r2SCAN run on CaTaSbO6 in P-31c finished: n-type DOS effective mass = 1.6 m_e, effective density of states for electrons at T = 300 K = 4.9e+19 cm^-3, energy offset of the second conduction band from the first = 0.00 eV, m_h* = 6.9 m_e, density of states effective mass of holes = 18 m_e, effective density of states in the valence band at 300 K = 1.9e+21 cm^-3
r2SCAN+rVV10 shifted to the HSE06 gap run on CsRbPtS2 in Imm2 finished: calculated offset of the absorption onset above the band gap = 0.56 eV, E_onset (direct absorption, α = 10/μm) = 3.53 eV, α at 589 nm (direct transitions only) = 0.00 per μm, maximum theoretical PV efficiency for a 0.5-micrometer-thick absorber (direct absorption only) = 4.1 %
HSE06 run on Li2CdSnBr6 in R3, -1.5% biaxial strain in the (10-10) plane finished: unit-cell edge length c = 19.06 angstrom, crystal density = 4.375 g cm⁻³, mean nearest-neighbour distance = 2.717 angstrom, shortest center-to-vertex distance in the Cd coordination polyhedron = 2.746 angstrom, longest Cd–neighbour distance in the first coordination sphere = 2.853 angstrom, ε_⊥ (normal to the (10-10) plane) = 1.510 %
r2SCAN+rVV10 with HSE06 band edges run on orthorhombic CsLiHgS2 in Cmme, antisite Hg on the Cs sublattice, in the growth that favours it most finished: formation energy for E_F in the middle of the band gap = 0.82 eV
r2SCAN+rVV10 run on monoclinic K2CN2 in C2/m finished: B_0 = 37 GPa
r2SCAN+rVV10 run on Bi3PoCl7 in P3m1 finished: E_exf per unit area = 10.3 meV/Å^2, exfoliation energy E_exf = 54 meV atom⁻¹, exfoliation energy for a more favorable stacking order = 11.6 meV/Å^2, ΔV_vac across the monolayer = 0.65 eV
r2SCAN run on orthorhombic Co3C in Pnma finished: rms vibrational amplitude of cobalt along a single axis at T = 298 K = 0.068 angstrom, rms vibrational amplitude of carbon along a single axis at T = 298 K = 0.084 angstrom
r2SCAN run on monoclinic Ca2Fe12As7 in Pm finished: mean atomic volume = 14.9 Å^3/atom
r2SCAN+rVV10 run on KAu3Te2 in P-3m1 finished: minimum Au–Te interatomic distance = 2.64 angstrom, minimum K–Te interatomic distance = 3.60 angstrom
r2SCAN+rVV10 run on triclinic C4H18N2O9P2 in P-1 finished: conduction-band effective mass = 0.96 m_e
PBEsol run on monoclinic PbAg2GeS3Se in P21 finished: conduction-band effective mass = 0.44 m_e
r2SCAN+U run on Sr3Mn2VO9 in P2/c finished: mean atomic volume = 11.4 Å^3/atom
r2SCAN run on rhombohedral Cr2Se3(0001) surface in R-3, terminated by a half layer of Cr over 3 Se finished: on-site magnetic moment μ of the outermost Cr atoms = 3.37 μ_B
r2SCAN with HSE06 band edges run on Mg2(SeO3)F2 in Pnma, interstitial F finished: full width at half maximum of the emission band at 300 K for electron capture at charge 0 = 0.93 eV
r2SCAN+U run on SrV(BO3)2 in P-1 finished: n-type DOS effective mass = 6.8 m_e, effective density of states for electrons at T = 300 K = 4.4e+20 cm^-3, CB1–CB2 separation within the CBM spin channel = 0.02 eV, m_h* = 8.0 m_e, density of states effective mass of holes = 10 m_e, effective density of states in the valence band at 300 K = 8.2e+20 cm^-3
r2SCAN run on Fe3Co2Rh3 in R-3m finished: E_f = -0.15 eV per atom